| Compound | Symmetry | Case | Method | Remark | Result |
|---|---|---|---|---|---|
| C13H9Cu2IN4 | P21/m, No. 11 | - | r²SCAN+rVV10 | - | average Bader charge of Cu 0.61 e; average Bader charge of C 0.22 e; average Bader charge of N -1.06 e; average Bader charge of H 0.09 e; average Bader charge of I -0.57 e |
| Fm-3m Au(111) on Pna21 MgSiN2(010) | - | - | r²SCAN+rVV10 | - | shortest film–substrate distance 2.17 Å; dipole-induced potential shift at the interface 0.858 eV |
| GaZn2PN4 | I-4, No. 82 | N_Ga defect | r²SCAN with HSE06 band edges | - | (2+/+) double donor level above the valence band 0.72 eV; (2+/+) double donor level below the conduction band 3.16 eV; (+/0) donor level above the valence band 1.29 eV; (+/0) donor level below the conduction band 2.59 eV; (0/-) acceptor level above the valence band 2.30 eV; (0/-) acceptor level below the conduction band 1.58 eV |
| PtLa2Ca | Cmcm, No. 63 | - | r2SCAN | - | Re ε_r at 633 nm wavelength -7.5; imaginary part of the dielectric constant at a wavelength of 633 nm 15 |
| Mg3AuBi | P21/m | - | r2SCAN | - | interband ε_2 averaged over 800–2500 nm 28 |
| Ga3ZnAg4La2 | P-4m2, No. 115 | - | r2SCAN | - | lanthanum 5d density of states at the Fermi energy per eV per lanthanum atom 1.27; lanthanum 4f density of states at the Fermi energy per eV per lanthanum atom 0.10; silver 4d density of states at the Fermi energy per eV per silver atom 0.090; zinc 3d density of states at the Fermi energy per eV per zinc atom 0.009; gallium 4s density of states at the Fermi energy per eV per gallium atom 0.037; gallium 4p density of states at the Fermi energy per eV per gallium atom 0.75 |
| Sn2Ta | Fddd, No. 70 | - | r2SCAN | - | vib. free energy (50 K) 21 meV atom⁻¹; vib. free energy (100 K) 15 meV atom⁻¹; vib. free energy (200 K) -11 meV atom⁻¹; vib. free energy (298 K) -49 meV atom⁻¹; vib. free energy (600 K) -208 meV atom⁻¹; vib. free energy (1000 K) -480 meV atom⁻¹ |
| BiCa4AsN | I4mm, No. 107 | - | r²SCAN+rVV10 | - | calcium 3d density of states at the Fermi energy per eV per calcium atom 0.14; bismuth 6s density of states at the Fermi energy per eV per bismuth atom 0.004; bismuth 6p density of states at the Fermi energy per eV per bismuth atom 0.99; arsenic 4s density of states at the Fermi energy per eV per arsenic atom 0.004; arsenic 4p density of states at the Fermi energy per eV per arsenic atom 0.64; nitrogen 2p density of states at the Fermi energy per eV per nitrogen atom 0.55 |
| Fe4VZr3 | P4/mmm, No. 123 | - | r2SCAN | - | zirconium 4d density of states at the Fermi energy per eV per zirconium atom 0.41; vanadium 3d density of states at the Fermi energy per eV per vanadium atom 0.51; iron 3d density of states at the Fermi energy per eV per iron atom 0.70 |
| ordered Hf0.5Zr0.5O2 | Pc, No. 7 | Ga_Hf–La_Zr complex, alloy in an ordered configuration | PBE0 | some electrons of Ga_Hf–La_Zr(-4) may be the host's own; the host may rearrange around Ga_Hf–La_Zr(-4) | (2-/4-) transition level above the valence band 5.84 eV |
| Ba6Si2O | P21/c | - | r2SCAN | - | energy above the convex hull 63 meV atom⁻¹; energy of cohesion 3.58 eV per atom; density ρ 4.39 g/cm³ |
| C4H7N3Te2 | P21/c, No. 14 | - | rVV10 | doubtful: the gap is so narrow that the bands may be inverted | hole effective mass m_h* harmonically averaged over directions 0.459 m_e |
| Ge3MoF9 | Cc, No. 9 | - | r²SCAN+U | - | saturation magnetization 0.16 T |
| CuBSeS | Cc | terbium incorporated on the copper sublattice | r²SCAN with HSE06 band edges | further charges may be stable; 4f levels left out | (2+/+) double donor level above the valence band 1.46 eV; (2+/+) double donor level below the conduction band 0.91 eV; (+/0) donor level above the valence band 1.52 eV; (+/0) donor level below the conduction band 0.85 eV |
| SnPd31La16B32C16 | I-42m, No. 121 | - | r2SCAN | - | ΔH_f -0.56 eV per atom |
| Ga2CO | P-4m2 | - | PBEsol | - | elastic Debye temperature θ_D 556.7 K |